formula; symmetry; functional; remark; result
Ga2BP3; Imm2, No. 44; r2SCAN+D4; -; "cell volume 202.4 Å³; number of atoms in the cell 12"
GeInSbTe4; Cm, No. 8; rev-vdW-DF2; -; "cell volume 866.0 Å³; number of atoms in the cell 28"
lutetium silver molybdenum oxide LuAgMo2O8; P-3m1, No. 164; GGA-PBEsol; -; cell volume (Z = 1) 193.5 Å³
Fe2Co5 intermetallic; I4/mmm, No. 139; EAM (force field); -; cell volume (14 atoms) 158.0 Å³
InBPSb; P3m1, No. 156; PET-MAD-S 1.6 (machine-learned potential); -; cell volume (4 atoms) 86.93 Å³
LiGeP; P6_3mc, No. 186; rev-vdW-DF2; -; cell volume (6 atoms) 113.8 Å³
holmium rhodium oxide HoRh3O6; C2/m, No. 12; r²SCAN; -; "cell volume 245.2 Å³; number of atoms in the cell 20"
K; Im-3m; GGA-PBE; -; "cell volume 128.2 Å³; number of atoms in the cell 2; volume per atom 64.08 Å³"
Rb2Li2ZrO4; C2/m; r²SCAN; -; "cell volume (18 atoms) 249.5 Å³; volume per atom 13.86 Å³"
magnesium zinc oxide Mg3ZnO4; Cmmm, No. 65; GGA-PBEsol; -; "cell volume 151.1 Å³; number of atoms in the cell 16"
wurtzite AlSb; P63mc; PET-OMat-S+D3(BJ) (machine-learned potential); -; "cell volume (Z = 2) 116.6 Å³; volume per atom 29.15 Å³"
actinium platinum telluride Ac6PtTe5; C2/m, No. 12; vdW-DF-cx; -; "cell volume 855.4 Å³; number of formula units Z 2; volume per atom 35.64 Å³"
lithium technetium bromide Li2TcBr6; P312, No. 149; r2SCAN+rVV10; -; "cell volume 223.7 Å³; number of atoms in the cell 9"
Ge2SnTe4; C2/m, No. 12; GGA-PBEsol; -; cell volume (Z = 2) 405.9 Å³
cobalt nickel cadmium carbide Co3Ni3Cd2C2; P4mm, No. 99; LDA; doubtful; cell volume (10 atoms) 106.5 Å³
HgZnSn2Bi4 intermetallic; I-4, No. 82; PET-OMAD-S (machine-learned potential); -; "cell volume 571.6 Å³; number of formula units Z 2; volume per atom 35.73 Å³"